Compound  Space group  Functional  Result
Na₃FeO₄  P2/c  r2SCAN+U  hole eff. mass (9° from c) 7.3 m_0; effective mass of holes in the b direction 34 m_0; hole effective mass at 9° from the a* axis 49 m_0
MgCoP₂O₇  C2  r2SCAN+U  critical temperature for antiferromagnetic order 4.7 K; T_ord (mean field) 6.8 K; paramagnetic Curie temperature θ_p -6.4 K; energy width of the spin-wave spectrum 1.2 meV; maximum magnon propagation speed 0.82 km s⁻¹; minimum spin-wave velocity 0.19 km s⁻¹